At the DFT (PBEsol) level, D022 Al3Ti shows a cell volume of 124.5 Å³, a number of atoms in the cell of 8 and a volume per atom of 15.56 Å³.
At the LAK level, monoclinic Al4BaSe7 (Pc, #7) shows a volume of the unit cell (Z = 2) of 662.2 Å³ and a volume per atom of 27.59 Å³.
According to DFT (PBEsol), PbHgSSe (P3m1) has a volume of the unit cell (Z = 1) of 124.5 Å³ and a volume per atom of 31.13 Å³.
According to DFT (PBEsol), monoclinic CrAgCuCs2Te4 (Cm, #8) has a cell volume V (18 atoms) of 537.2 Å³.
At the EAM (force field) level, rhombohedral WZr6 (R-3, #148) shows a conventional cell volume (hexagonal axes, 21 atoms) of 454.9 Å³.
According to rSCAN, orthorhombic TiZrSi (Ima2, #46) has a volume of the conventional unit cell of 209.5 Å³ and a number of formula units Z of 4.
According to SG4, orthorhombic K3H2F (Immm, #71) has a cell volume (12 atoms) of 252.8 Å³.
At the SevenNet-0 (machine-learned potential) level, hexagonal Sr3BPO3 (P63/mmc, #194) shows a unit-cell volume of 313.5 Å³ and a number of atoms in the cell of 16.